When GaRu₃Sc₃Ge₂ (space group P6̄2m) is calculated with DFT-r2SCAN, the σ_abs/V for a small spherical nanoparticle in water at λ = 400–700 nm is 11 μm²/μm³ and the σ_abs/V for a small spherical nanoparticle in water at λ = 700–1350 nm is 3.6 μm²/μm³.
When nine-layer rhombohedral RuBaO₃ ([0001] axis strained uniaxially by +1.6%) is calculated with DFT-PBEsol, the lowest optical-branch frequency at the BZ center (negative for an imaginary mode) is 48.31 cm⁻¹.
We ran r2SCAN with HSE06 band edges on Al on C's site in B2CS (space group I-42d) (in the growth that favours it most) and found that its midgap formation energy is 7.73 eV.
We ran DFT-r2SCAN on glassy Al₂O₃-La₂O₃ (molar ratio 80:20) (remark: a learned potential made the glass) and found that its εs is 11.989.
We ran r2SCAN+rVV10 on a neutral iron vacancy defect (Vac_{Fe}) in PtIr₆Fe (space group P4/mmm) (simulation box of 32 atoms) and found that its average DOS within approximately ±0.4 eV of the Fermi level is 1.084 states/eV per atom, its spin polarization ratio near the Fermi energy is 10.40 % and its maximum site-projected spin moment is 3.178 Bohr magnetons.
We ran DFT-r2SCAN on CuAg₂CaBa₂F₁₄ (space group C2/c) and found that its convex hull distance ΔE_hull is 42 meV per atom, its energy of cohesion is 4.08 eV per atom and its ρ_calc is 5.08 g/cm³.
When AuSn on 6H-SiC(000-1) is calculated with DFT-r2SCAN, the interface energy per unit area is 1.56 J/m².
When Li2Ag2Cl5 (space group Ima2) is calculated with DFT-r2SCAN, the average net Bader charge per Li atom is 0.91 e, the average net Bader charge per Ag atom is 0.73 e and the average net Bader charge per Cl atom is -0.65 e.
When Au₂MgCa (space group P4/mmm) (+3.6% [100]/[001] shear strain) is calculated with vdW-DF, the lowest optical-branch frequency at the BZ center (negative for an imaginary mode) is 59.03 cm⁻¹.
We ran DFT-r2SCAN on CrTlGeS₃ (space group P2₁/m) and found that its nearest-neighbour bond length d(Ge–S) is 2.32 Å, its nearest-neighbour bond length d(Cr–S) is 2.38 Å and its nearest-neighbour bond length d(Tl–S) is 3.10 Å.
When V₂ZrC (space group Cmcm) ((010) biaxial strain, ε = -2.4%) is calculated with v2-sregTM, the average DOS within approximately ±0.2 eV of the Fermi level is 0.740 states/eV per atom.
When Ag2Cr2SbS6 (space group C2/m) is calculated with DFT-r2SCAN, the elastic stiffness C44 is 0.6 GPa, the elastic stiffness C55 is 1.6 GPa, the elastic stiffness C66 is 38.6 GPa, the elastic stiffness C15 is 0.8 GPa, the elastic stiffness C25 is 2.9 GPa and the elastic stiffness C35 is 6.0 GPa.
When Mn₃O₅B (space group Pbam) is calculated with r2SCAN+U, the MFA critical temperature Tc is 593 K and the Weiss temperature is 18 K.
We ran DFT-r2SCAN on a (0001)-oriented FeBa₃N₃ surface (space group P6₃/m) (FeBa3N3 termination above FeBa3N3) and found that its local magnetic moment of the topmost Fe atoms is 1.48 Bohr magnetons.
When BaAg5Sn2 (space group Immm) is calculated with DFT-r2SCAN, the formation energy per atom is -0.2 eV per atom.
We ran r2SCAN+rVV10 on a neutral Sb vacancy in příbramite (CuSbSe2) (space group Pnma) (Sb-rich) and found that its E_form is 1.2 eV.